| Compound | Symmetry | Method | vib. entropy (50 K) [J/(mol K)] | vib. entropy (100 K) [J/(mol K)] | vib. entropy (200 K) [J/(mol K)] | vib. entropy (298 K) [J/(mol K)] | vib. entropy (600 K) [J/(mol K)] | vib. entropy (1000 K) [J/(mol K)] |
|---|---|---|---|---|---|---|---|---|
| Rh3Te4 | C2/m | r2SCAN | 35.0 | 105.0 | 207.9 | 274.4 | 394.1 | 483.0 |
| perovskite NiKF3 | - | r2SCAN+U | 8.0 | 36.0 | 91.5 | 133.0 | 214.0 | 276.5 |
| Tb3FeAlS7 | P63 | r2SCAN | 40 | 119 | 262 | 366 | 564 | 714 |
| BaS3 | P-42_1m, #113 | r2SCAN+rVV10 | 16.4 | 48.0 | 98.0 | 132.8 | 198.8 | 248.8 |